Simulation summary

Q: What does r2SCAN give for Si: silicon with 1 B added and 2 Si removed, structure 0d16e6?
A: The energy change from the start is -3.51 eV.